DFT (r2SCAN) run on ordered Ga₀.₆In₀.₄Bi in I4̄m2, #119 finished: crystallographic density Dx = 7.118 g/cm^3, mean NN distance = 2.798 Å, length of lattice vector a = 4.607 Å, lattice parameter c = 32.62 Å, average distance from the In site to its 4 nearest neighbors = 2.899 Å
DFT (r2SCAN) run on Y₃PtZn₃ in Imm2, #44 finished: DOS at the Fermi level = 0.75 per eV per atom
r²SCANh run on YFe₂O₅ in Pbam, #55 finished: net spin moment = 0.00 Bohr magnetons per atom
hybrid DFT (HSE06) run on Sb2OTe2 in C2/m finished: calculated monolayer energy gap = 1.40 eV
DFT (r2SCAN) run on Sc₆Al₂C in Fm3̄m, #225 finished: ε′(633 nm) = -2.6, ε″(633 nm) = 16
DFT (r2SCAN) run on Cd₂Re₂O₇ in Fd3̄m, #227 finished: principal EFG component Vzz at the Cd site = -18.6 ×10²¹ V/m², EFG asymmetry parameter η at the Cd site = 0.16, principal EFG component Vzz at the Re site = -10.1 ×10²¹ V/m², EFG asymmetry parameter η at the Re site = 0.04, absolute value of eQV_zz/h at the rhenium nucleus = 472 MHz, Re NQR frequency ν_NQR (highest line) = 142 MHz
r²SCAN with HSE06 band edges run on Pb₂(BO₃)Br in P321, #150, selenium incorporated on the bromine sublattice finished: (3+/+) transition level above the valence band = 0.36 eV, (3+/+) transition level below the conduction band = 3.93 eV, (+/0) donor level above the valence band = 0.89 eV, (+/0) donor level below the conduction band = 3.40 eV, (0/−) acceptor level above the valence band = 1.34 eV, (0/−) acceptor level below the conduction band = 2.95 eV
r²SCAN+U run on K₂FeCl₂F₂ in C2/m, #12 finished: μ0M = 0.32 T
r²SCAN+rVV10 run on strontium hydride chloride in P4/nmm, #129 finished: net spin moment = 0.00 Bohr magnetons per atom
r²SCAN+rVV10 run on Ga₄SnSb₂Te in I4̄, #82, (100) facet finished: specific surface energy = 0.75 J/m²
DFT (r2SCAN) run on Ca₂Pd₅Zn₂Sb in P4/mbm, #127 finished: DOS at the Fermi level (SOC included) = 0.24 per eV per atom
r²SCAN+rVV10 run on CaLaBi in I4/mmm, #139 finished: free-carrier plasma energy without interband screening = 3.47 eV, minimum unscreened plasma energy over polarizations = 0.80 eV, lowest bulk plasmon energy = 11.56 eV, solar absorptance αs (opaque) = 56 %, light transmittance τv of a 10 nm layer = 37 %, hyperbolic window width = 0.65 eV
PET-MAD-S 1.6 (machine-learned potential) run on NaAuTe in P63mc (remark: doubtful) finished: elastic constant C44 = 5.16 GPa, Poisson's ratio (Voigt–Reuss–Hill average) = 0.352, polycrystalline longitudinal elastic wave velocity vl = 2.640 km/s, polycrystalline shear wave velocity = 1.261 km/s, Debye temperature from elastic wave velocities = 141.1 K
r²SCAN+rVV10 run on LiSr₂CeSe₄ in P2/m, #10 finished: mean atomic volume = 28.0 A^3/atom
DFT (r2SCAN) run on SnO(SO4) in C2/c, (100) surface, ending in O over O and SnOS, from the bulk band edges finished: E_vac − E_CBM = 5.01 eV
r²SCAN+rVV10 run on amorphous Ta₀.₃₄Hf₀.₂₉Y₀.₂₄Ti₀.₁₃O₂.₀₅ (remark: a learned potential made the glass) finished: dens. = 7.367 g/cm^3, Young's modulus (Y) = 117.113 GPa, mean cation coordination number = 6.290, bond length (mean) = 2.106 Å, per-atom formation energy = -3.469 eV/atom
r²SCAN+rVV10 run on 1L MoSSe (S side down)/zirconium silicon telluride interface finished: work per unit area to rigidly separate the interface = 0.295 J/m², interlayer spacing at the contact = 3.461 Å, WF of the contact = 4.911 eV, ΔE_vac on adding the sheet = -0.584 eV
DFT (r2SCAN) run on LaAu₂Ga₃ in P6/mmm, #191 finished: NN Au–Ga separation = 2.72 Å, NN La–Au separation = 3.23 Å
DFT (r2SCAN) run on NbRhPdAu in I-4m2 finished: mean atomic volume = 15.6 A^3/atom
hybrid DFT (HSE06) run on ordered GeS₀.₃₇₅Se₀.₃₇₅Te₀.₂₅ in Cm, #8 finished: calculated band-gap energy = 1.37 eV
DFT (r2SCAN) run on AlZr₃N₂ in P6₃/mmc, #194, (101̄0) facet (remark: on (10−10), with the saddle 0.54 eV below the gas) finished: H₂O dissociation barrier starting from the gas-phase molecule at the r2SCAN level = 0.00 eV
DFT (r2SCAN) run on Ba3Ir2O9 in R-3c, at 300 K finished: frequency ω at which the normalized cumulative κL of 100 nm grains reaches 50% = 53 cm-1, frequency ω at which the normalized cumulative κL of 100 nm grains reaches 90% = 152 cm-1
DFT (r2SCAN) run on ordered RhIn₀.₅Ga₀.₅ in P4/mmm, #123 finished: mean atomic volume = 15.0 A^3/atom
DFT (r2SCAN) run on molybdenum dinitride in P6₃/mmc, #194, -2.4% uniaxial deformation along [112̄0] finished: length of lattice vector a = 2.914 Å, lattice parameter c = 7.751 Å, crystallographic density Dx = 7.341 g/cm^3, mean NN distance = 1.611 Å, minimum first-shell distance around N = 1.379 Å, longest N bond length in the first coordination shell = 1.379 Å